{"compound": "intermetallic Y5NiRh4", "space_group": "P4/mmm", "method": "r²SCAN", "resistivity times mean free path along worst axis [×10⁻¹⁶ Ω m²]": 20.5}
{"compound": "W3Al8", "space_group": "C2/m", "method": "r²SCAN", "states at Fermi level with spin-orbit coupling [per eV per atom]": 0.07, "cohesive energy with spin-orbit coupling [eV/atom]": 4.87}
{"compound": "intermetallic BaMg2In3", "space_group": "P6_3/mmc", "method": "r²SCAN", "states at the Fermi level [per eV per atom]": 0.54}
{"compound": "Fm-3m MgO(100) on P4/nmm BaZrN2(001)", "method": "r²SCAN+rVV10 with HSE06 band edges", "valence offset (film less substrate) [eV]": -1.77, "conduction offset (film less substrate) [eV]": 2.94}